Calculated properties

We ran r2SCAN meta-GGA on RaPb2P2 in P-3m1, #164 and found that its unit cell volume (Z = 1) is 162.2 Å³ and its volume per atom is 32.44 Å³.

When Ta3C2S2 in R-3m is calculated with vdW-DF3-opt2, the unit cell volume (hexagonal axes, 21 atoms) is 298.2 Å³.

When Sr4Sn2SiGe3 in Cm, #8 is calculated with PET-OMat-S (machine-learned potential), the unit cell volume is 569.4 Å³ and the number of formula units Z is 2.

We ran GGA-PBEsol on RuNbO4 in I41md, #109 (remark: doubtful) and found that its unit cell volume is 263.5 Å³, its number of atoms in the cell is 24 and its volume per atom is 10.98 Å³.

When silver iodide in Fm-3m, #225 is calculated with GGA-PBEsol, the unit cell volume is 214.5 Å³ and the number of formula units Z is 4.

When EuGe2-type CaSi2 in P-3m1 is calculated with PET-OMat-S (machine-learned potential), the unit cell volume (3 atoms) is 64.26 Å³.

We ran r²SCAN+rVV10 on LiLuPdSn in F-43m, #216 and found that its unit cell volume is 286.6 Å³, its number of atoms in the cell is 16 and its volume per atom is 17.91 Å³.

When SnTiTe4 in P-3m1, #164 is calculated with DFT-LDA, the unit cell volume (Z = 1) is 163.3 Å³.

We ran OFR2 on Hf2MoIn in P4/mmm, #123 and found that its unit cell volume is 77.95 Å³ and its number of atoms in the cell is 4.

When Zn3In2Se6 in R3, #146 is calculated with r²SCAN+rVV10, the unit cell volume (hexagonal axes, Z = 3) is 831.9 Å³.

We ran r2SCAN meta-GGA on Nb12CuAl3 in Pmmm and found that its unit cell volume is 275.4 Å³ and its number of formula units Z is 1.

When Ni2Pt3 in C2/m, #12 is calculated with r2SCAN meta-GGA, the unit cell volume is 136.4 Å³ and the number of atoms in the cell is 10.

When La2U2Se7 in Imm2, #44 is calculated with r²SCAN+rVV10, the unit cell volume is 572.2 Å³, the number of atoms in the cell is 22 and the volume per atom is 26.01 Å³.

We ran GGA-PBEsol on Co3Pd in P-6m2 and found that its unit cell volume is 46.55 Å³ and its number of atoms in the cell is 4.

When ordered Zn0.5Hg0.5S0.25Se0.75 in P3m1, #156 is calculated with GGA-PBEsol, the unit cell volume (8 atoms) is 197.8 Å³.

We ran r²SCAN+rVV10 on ordered MoTe1.5S0.5 in Cm, #8 and found that its unit cell volume (24 atoms) is 574.7 Å³.

When NbW3S3Se5 in P3m1, #156 is calculated with rev-vdW-DF2, the unit cell volume (Z = 1) is 238.4 Å³ and the volume per atom is 19.87 Å³.

We ran GGA-PBEsol on In4N2AsSb in P-4m2 and found that its unit cell volume (8 atoms) is 179.1 Å³ and its volume per atom is 22.39 Å³.

When CuIrF6 in P-1, #2 is calculated with r2SCAN meta-GGA, the unit cell volume is 97.20 Å³ and the number of atoms in the cell is 8.

When TlIn2P3S12 in C2, #5 is calculated with r²SCAN+rVV10, the unit cell volume is 873.0 Å³, the number of formula units Z is 2 and the volume per atom is 24.25 Å³.

When TeS7Cl2 in Cm, #8 is calculated with r²SCAN+D4, the unit cell volume (20 atoms) is 608.4 Å³.

We ran GGA-PBEsol on MoPAs in Cmc21, #36 and found that its unit cell volume (12 atoms) is 185.3 Å³.

We ran HSE06 hybrid DFT on SrHfO3 in R-3c and found that its unit cell volume (hexagonal axes) is 411.0 Å³ and its number of atoms in the cell is 30.

We ran r²SCAN+U on MnFeF6 in C2/c and found that its unit cell volume (Z = 8) is 803.8 Å³.

We ran r2SCAN meta-GGA on AgCuInGaSe4 in I-4, #82 and found that its unit cell volume (Z = 2) is 395.5 Å³.

When CuZnS2 in P3m1 is calculated with PET-MAD-S 1.6 (machine-learned potential), the unit cell volume is 73.86 Å³ and the number of formula units Z is 1.

When orthorhombic BaI2 in Pnma is calculated with GGA-PBE, the unit cell volume (Z = 4) is 527.6 Å³ and the volume per atom is 43.97 Å³.

We ran r2SCAN meta-GGA on GdZnSi in I41md, #109 and found that its unit cell volume is 240.2 Å³ and its number of formula units Z is 4.

We ran GGA-PBEsol on InAl3NAs3 in P3m1, #156 and found that its unit cell volume (8 atoms) is 166.0 Å³ and its volume per atom is 20.75 Å³.

We ran r2SCAN meta-GGA on La8Al3Ge9 in C2/m, #12 and found that its unit cell volume (Z = 2) is 990.8 Å³.

We ran PBE+U on BaAl2SnO6 in R32, #155 and found that its unit cell volume (hexagonal axes, 30 atoms) is 341.1 Å³.

We ran r2SCAN meta-GGA on VWNi2 in P21/m and found that its unit cell volume is 599.0 Å³ and its number of atoms in the cell is 48.